DFT results

* Mg3ZnO4 (Pm-3m), at 15 gigapascals: rigid-ion Morse (force field) average volume per atom 8.8 A^3/atom